Simulation summary

CaGe2Cl4 (P-3m1, #164) / HSEsol / magnetic moment: 0.00 μB per formula unit
BiCl3 (bismuth chloride) (Pnma, #62) / DFT (r2SCAN) / magnetic moment: 0.00 μB per formula unit
LuAuH (P-6m2, #187) / DFT (r2SCAN) / magnetic moment: 0.00 μB per formula unit
PbFCl-type NdSF / DFT (r2SCAN) (remark: other calculations of this phase find no net moment) / magnetic moment: 3.0 μB per formula unit
RbEu(SeO4)2 (C2/m) / DFT (r2SCAN) / magnetic moment: 6.0 μB per formula unit
YNpN2 (P4/nmm, #129) / DFT (r2SCAN) (remark: the magnetic order is undecided) / magnetic moment: 3.55 μB per formula unit
RaBe2N2 (I4/mcm, #140) / hybrid DFT (HSE06) / magnetic moment: 0.00 μB per formula unit
Tb32CdPo31 (Pm-3m, #221) / r2SCAN+rVV10 (remark: 4f moments left out) / magnetic moment: 0.00 μB per formula unit
MnRh6SiAs3 (P-6m2, #187) / DFT (r2SCAN) / magnetic moment: 4.70 μB per formula unit
GdRh2Si (Pnma, #62) / DFT (r2SCAN) (remark: the magnetic order is undecided) / magnetic moment: 7.1 μB per formula unit
Cr5Si3 (I4/mcm, #140) / DFT (r2SCAN) / magnetic moment: 0.00 μB per formula unit
Heusler MnFe2Al / DFT-LDA (remark: not the ground state) / magnetic moment: 2.01 μB per formula unit
Ti2PoO6 (C2) / r2SCANh / magnetic moment: 0.00 μB per formula unit
ScAu2Si2 (I4/mmm, #139) / DFT (r2SCAN) / magnetic moment: 0.00 μB per formula unit
Ba3Hf2O7 (I4/mmm) / SCAN / magnetic moment: 0.00 μB per formula unit
Rb2KAlF6 (Fm-3m, #225) / hybrid DFT (HSE06) / magnetic moment: 0.00 μB per formula unit
Fe2O3 (iron(III) oxide) (Cm, #8) / DFT (r2SCAN) / magnetic moment: 2.5 μB per formula unit
YbMn2Ge2 (I4/mmm, #139) / mBEEF (remark: 4f moments left out; other calculations of this phase find no net moment) / magnetic moment: 4.87 μB per formula unit
DySnO (P4/nmm, #129) / HSE12s (remark: not the ground state) / magnetic moment: 5.03 μB per formula unit
Cu2HfGa (P63/mmc) / r2SCAN+rVV10 / magnetic moment: 0.00 μB per formula unit
LiOsF6 (R-3, #148) / PBEsol+SOC (remark: other calculations of this phase find no net moment) / magnetic moment: 2.81 μB per formula unit
Cr2CF2 (P-3m1, #164) / r2SCAN+rVV10 / magnetic moment: 0.00 μB per formula unit
TiNb2Co2NiSi3 (Pnma, #62) / DFT (r2SCAN) / magnetic moment: 0.00 μB per formula unit
NaFe2Cl7 (P21, #4) / DFT (PBE) / magnetic moment: 0.00 μB per formula unit